In experiments on Cu3CdTi4O12 (Im-3), a = 7.384 Å (ceramic).
Task: estimate the revPBE result for cubic Cu3CdTi4O12 (Im-3).
Answer: a 7.501 Å

Q: What does r2SCAN+rVV10 give for orthorhombic La2USe5 (Pnma)?
A: The ⟨q_Bader⟩(La) is 1.84 e, the ⟨q_Bader⟩(U) is 1.99 e and the ⟨q_Bader⟩(Se) is -1.13 e.

Task: estimate the r2SCAN result for trigonal YCuSeS (P3m1).
Answer: density ρ 5.01 g/cm^3, formation energy ΔEcp relative to the most competing phases 3 meV atom⁻¹ and cohesion energy 4.89 eV/atom

Q: What does HSE12s give for monoclinic CuAg2C3N3S3 (Cm) (+3.6% biaxial strain in the (001) plane, other dimensions held)?
A: The calculated Eg^dir is 3.675 eV, the energy difference ΔE with respect to the unstrained lattice is 6.470 meV atom⁻¹ and the half-trace of the in-plane stress tensor (compression negative) is 1.410 GPa.